Simulation summary

compound  space group  system  method  remark  result
CaP  P-62m  -  PBEsol, with HSE06's band energies  -  relative contribution of acoustic phonons to the resistivity for conduction electrons, to the nearest 5 per cent 10 %; momentum relaxation time τm of electrons 17 fs; electron mobility along the highest-mobility axis (full matrix elements) 240 cm²/Vs; abs(S) at ne = 10¹⁸ cm⁻³ (same model) 390 μV/K; n-type density-of-states effective mass from HSE06 bands 0.70 m_e; relative contribution of acoustic modes to the resistivity of holes, to the nearest 5% 0.00 %
CsAg5Te3  P42/mnm  Nd on Ag's site, site 4g at 0.18 0.82 0, in the growth that favours it most  r²SCAN+rVV10 with HSE06 band edges  further charges may be stable  defect formation energy with EF halfway between the VBM and CBM 1.57 eV